Calculated properties

| crystal | symmetry | system | theory | remark | result |
|---|---|---|---|---|---|
| Ba3S4I2 | C2/c, monoclinic | point defect Te_I | r2SCAN+rVV10 with HSE06 band edges | - | number of unpaired electrons per defect of charge +1 0.00; number of unpaired electrons per defect of charge 0 1; number of unpaired electrons per defect of charge -1 0.00 |
| C17H16N2 | P-1, triclinic | point defect S_N, 2i site, fractional coordinates 0.17, 0.87, 0.19, in equilibrium with the competing phases the host would decompose into | r2SCAN+rVV10 with HSE06 band edges | - | ΔHf (EF = E_VBM + Eg/2) 0.76 eV |
| Mg2Rh5GeB2 | P4/mbm | electrons | r2SCAN + spin-orbit coupling | The undoped crystal's own electrons and holes change the coefficient by 10 μV/K or more up to 10²¹ per cm³ at 300 K, up to 10²¹ at 600 K and up to 10²¹ at 900 K, and the second set's often at heavier doping and lower temperature too. Those values, of which some even have their sign reversed, hang on the overlap, and on giving electrons and holes the same relaxation time. r2SCAN can close a real gap | thermopower at 900 K for a doping level of 1e+18 cm⁻³ 28 μV K⁻¹; thermopower at 900 K for a doping level of 1e+19 cm⁻³ 28 μV K⁻¹; thermopower at 900 K for a doping level of 1e+20 cm⁻³ 27 μV K⁻¹; thermopower at 900 K for a doping level of 1e+21 cm⁻³ 18 μV K⁻¹ |
| Cu2BeSiSe4 | I-42m, tetragonal | - | HSE06 + spin-orbit coupling | - | intrinsic Saa(900 K) -389 μV K⁻¹; Seebeck coefficient Sc of the undoped material at 900 K 152 μV K⁻¹ |
| InGa4As2Sb3 | R3m, rhombohedral | +1.5% [0001] uniaxial strain, lateral dimensions fixed | PET-OMat-S (machine-learned potential) | - | lowest ω_opt(Γ) (< 0 if imaginary) 31.94 cm⁻¹ |
| CuInSn | F-43m, cubic | -1% uniaxial strain parallel to [100] | DFT (r2SCAN) | - | mean atomic volume 21.4 Å^3/atom |
| Mg2Zr5O12 | P-1, triclinic | - | DFT (r2SCAN) | - | ωLO,max 761 cm⁻¹ |
| orthorhombic perovskite LaTmO3 | - | point defect Zr_Tm | r2SCAN with HSE06 band edges | 4f levels left out | donor level (+1/0) above Ev 5.25 eV; donor ionization energy (+1/0) 1.19 eV; acceptor ionization energy (0/-1) 5.50 eV; acceptor level (0/-1) below Ec 0.95 eV; double acceptor level (-1/-2) above Ev 5.52 eV; double acceptor level (-1/-2) below Ec 0.93 eV |
| RaGdF5 | C2/c, monoclinic | - | DFT (r2SCAN) | - | valence-band effective DOS at 300 K 7.3e+20 cm^-3; separation of the two highest valence bands in the VBM spin channel 0.00 eV; ΔE to VB top of opposite spin 0.30 eV |
| Cs2AgFe3F12 | P-1, triclinic | - | r2SCAN+U | - | energy above the ground-state hull 0.0 meV/atom; density 4.30 g/cm^3 |
| Cu3SnSeS3 | Cm, monoclinic | - | DFT (r2SCAN) | - | bare conduction-electron plasma energy Ep 2.90 eV; lowest principal unscreened plasma frequency 2.83 eV; lowest volume plasmon energy Ep 1.24 eV; optical transparency window width ΔE above the plasmon 0.00 eV; solar absorptance αs (opaque) 69 %; T_vis of a 10 nm film 64 % |
| Cs2PtTe8Se8 | P-4b2, tetragonal | - | r2SCAN+rVV10 | - | density 5.44 g/cm^3; energy above the convex hull of competing phases 78 meV/atom; cohesion energy 2.89 eV per atom |
| B2AsSb | R3m, rhombohedral | constrained to the B2PSb lattice | DFT (PBEsol) | without LO-TO splitting | highest optical phonon frequency at Γ 740 cm⁻¹ |
| C2H8NO3P | P2_12_12_1, orthorhombic | - | r2SCAN+rVV10 | - | energy above the ground-state hull 70 meV/atom; cohesion energy 4.22 eV per atom; density 1.64 g/cm^3 |
| SrMn2Sb2 | P-3m1 | +2% biaxial strain in the (0001) plane, other dimensions held | AM05 | not the ground state | magnetization M 1.50 μB per atom |
| Na2PdF4 | P21/c | - | DFT (r2SCAN) | without LO-TO splitting | highest optical phonon frequency at Γ 546 cm⁻¹ |